Computed values

## Si<sub>3</sub>N<sub>4</sub> glass, Nb<sub>Si</sub> defect, average over sites
HSE06 results
remark: this method missed its lab check in oxides; a learned potential made the glass
vertical charge transition level above the VBM, charge +1 to 0: 2.66 eV
vertical CTL (+1 → 0) depth from the CBM: 1.55 eV
vertical charge transition level above the VBM, charge 0 to +1: 1.20 eV
vertical CTL (0 → +1) depth from the CBM: 3.01 eV
vertical charge transition level above the VBM, charge 0 to -1: 3.82 eV
vertical CTL (0 → -1) depth from the CBM: 0.39 eV

## TeO glass (atomic ratio Te:O = 33.3:66.7), N<sub>i</sub> defect, average over sites
HSE06 results
remark: this method missed its lab check; a learned potential made the glass
vertical charge transition level above the VBM, charge -1 to 0: 0.28 eV
vertical CTL (-1 → 0) depth from the CBM: 3.63 eV
vertical charge transition level above the VBM, charge -2 to -3: 2.75 eV
vertical CTL (-2 → -3) depth from the CBM: 1.17 eV

## AlHfO glass (atomic ratio Al:Hf:O = 25:12.5:62.5), H<sub>O</sub> defect, average over sites
HSE06 results
remark: this method missed its lab check; a learned potential made the glass; only 1 of 6 sites gave a value
vertical charge transition level above the VBM, charge +1 to 0: 5.94 eV
vertical CTL (+1 → 0) depth from the CBM: 0.04 eV
vertical charge transition level above the VBM, charge 0 to -1: 5.84 eV
vertical CTL (0 → -1) depth from the CBM: -0.33 eV

## ZrAlO glass (atomic ratio Zr:Al:O = 18.2:18.2:63.6), Cu<sub>i</sub> defect, average over sites
HSE06 results
remark: this method missed its lab check; a learned potential made the glass; only 3 of 6 sites gave a value
vertical charge transition level above the VBM, charge 0 to +1: 2.53 eV
vertical CTL (0 → +1) depth from the CBM: 2.79 eV
vertical charge transition level above the VBM, charge 0 to -1: 4.84 eV
vertical CTL (0 → -1) depth from the CBM: 0.48 eV

## NbO glass (atomic ratio Nb:O = 28.6:71.4), Pb<sub>Nb</sub> defect, average over sites
HSE06 results
remark: this method missed its lab check; a learned potential made the glass; only 1 of 6 sites gave a value
vertical charge transition level above the VBM, charge -1 to 0: 0.62 eV
vertical CTL (-1 → 0) depth from the CBM: 3.61 eV

## ZrSiO glass (atomic ratio Zr:Si:O = 16.7:16.7:66.7), Ag<sub>i</sub> defect, average over sites
HSE06 results
remark: this method missed its lab check; a learned potential made the glass
vertical charge transition level above the VBM, charge 0 to -1: 5.39 eV
vertical CTL (0 → -1) depth from the CBM: 0.21 eV
vertical charge transition level above the VBM, charge -1 to 0: 3.01 eV
vertical CTL (-1 → 0) depth from the CBM: 2.60 eV

## amorphous SiO2, Tl on Si's site, mean over sites
HSE06 results
remark: this method missed its lab check; a learned potential made the glass; HSE06 spreads holes too much in silica
vertical charge transition level above the VBM, charge 0 to -1: 4.08 eV
vertical CTL (0 → -1) depth from the CBM: 3.41 eV
vertical charge transition level above the VBM, charge -1 to 0: 0.85 eV
vertical CTL (-1 → 0) depth from the CBM: 6.65 eV
vertical charge transition level above the VBM, charge -2 to -1: 4.81 eV
vertical CTL (-2 → -1) depth from the CBM: 2.68 eV

## YO glass (atomic ratio Y:O = 40:60), Sn<sub>Y</sub> defect, average over sites
HSE06 results
remark: this method missed its lab check; a learned potential made the glass
vertical charge transition level above the VBM, charge -1 to 0: 1.00 eV
vertical CTL (-1 → 0) depth from the CBM: 4.16 eV

## amorphous SrTiO3, interstitial Na, mean over sites
HSE06 results
remark: this method missed its lab check; a learned potential made the glass; only 2 of 6 sites gave a value
vertical charge transition level above the VBM, charge 0 to +1: 2.83 eV
vertical CTL (0 → +1) depth from the CBM: 2.07 eV

## ZrO glass (atomic ratio Zr:O = 33.3:66.7), Eu<sub>Zr</sub> defect, average over sites
HSE06 results
remark: this method missed its lab check; a learned potential made the glass; only 1 of 6 sites gave a value
vertical charge transition level above the VBM, charge -1 to 0: 0.01 eV
vertical CTL (-1 → 0) depth from the CBM: 5.34 eV

## AlNO glass (atomic ratio Al:N:O = 42.9:14.3:42.9), F<sub>i</sub> defect, average over sites
HSE06 results
remark: this method missed its lab check in oxides; a learned potential made the glass; only 1 of 6 sites gave a value
vertical charge transition level above the VBM, charge -1 to 0: 0.27 eV
vertical CTL (-1 → 0) depth from the CBM: 4.25 eV

## amorphous Si2N2O, interstitial N, mean over sites
HSE06 results
remark: this method missed its lab check in oxides; a learned potential made the glass; only 3 of 6 sites gave a value
vertical charge transition level above the VBM, charge -2 to -1: 0.83 eV
vertical CTL (-2 → -1) depth from the CBM: 3.99 eV

## AlO glass (atomic ratio Al:O = 40:60), electrons trapped by the film itself, average over sites
HSE06 results
remark: this method missed its lab check; a learned potential made the glass
vertical charge transition level above the VBM, charge -1 to 0: 3.71 eV
vertical CTL (-1 → 0) depth from the CBM: 1.75 eV
vertical charge transition level above the VBM, charge -2 to -1: 2.62 eV
vertical CTL (-2 → -1) depth from the CBM: 2.84 eV

## SiNO glass (atomic ratio Si:N:O = 36.4:18.2:45.5), Ni<sub>Si</sub> defect, average over sites
HSE06 results
remark: this method missed its lab check in oxides; a learned potential made the glass; HSE06 spreads holes too much in silica; only 1 of 6 sites gave a value
vertical charge transition level above the VBM, charge -1 to 0: 0.62 eV
vertical CTL (-1 → 0) depth from the CBM: 4.71 eV

## LaSiO glass (atomic ratio La:Si:O = 18.2:18.2:63.6), Re<sub>Si</sub> defect, average over sites
HSE06 results
remark: this method missed its lab check; a learned potential made the glass
vertical charge transition level above the VBM, charge +1 to +2: 0.88 eV
vertical CTL (+1 → +2) depth from the CBM: 4.96 eV
vertical charge transition level above the VBM, charge +1 to 0: 4.68 eV
vertical CTL (+1 → 0) depth from the CBM: 1.15 eV
vertical charge transition level above the VBM, charge 0 to +1: 1.58 eV
vertical CTL (0 → +1) depth from the CBM: 4.26 eV

## HfO glass (atomic ratio Hf:O = 33.3:66.7), Al<sub>Hf</sub> defect, average over sites
HSE06 results
remark: this method missed its lab check; a learned potential made the glass; only 3 of 6 sites gave a value
vertical charge transition level above the VBM, charge 0 to -1: 2.86 eV
vertical CTL (0 → -1) depth from the CBM: 2.79 eV

## AlN glass (atomic ratio Al:N = 50:50), Mo<sub>Al</sub> defect, average over sites
HSE06 results
remark: this method missed its lab check in oxides; a learned potential made the glass
vertical charge transition level above the VBM, charge +1 to 0: 3.01 eV
vertical CTL (+1 → 0) depth from the CBM: 0.54 eV
vertical charge transition level above the VBM, charge 0 to +1: 0.99 eV
vertical CTL (0 → +1) depth from the CBM: 2.53 eV
vertical charge transition level above the VBM, charge -1 to 0: 1.82 eV
vertical CTL (-1 → 0) depth from the CBM: 1.70 eV

## InGaZnO glass (atomic ratio In:Ga:Zn:O = 14.3:14.3:14.3:57.1), Os<sub>In</sub> defect, average over sites
HSE06 results
remark: this method missed its lab check; a learned potential made the glass
vertical charge transition level above the VBM, charge +3 to +2: 2.10 eV
vertical CTL (+3 → +2) depth from the CBM: 0.59 eV
vertical charge transition level above the VBM, charge +1 to +2: 1.23 eV
vertical CTL (+1 → +2) depth from the CBM: 1.46 eV
vertical charge transition level above the VBM, charge 0 to +1: 1.74 eV
vertical CTL (0 → +1) depth from the CBM: 0.99 eV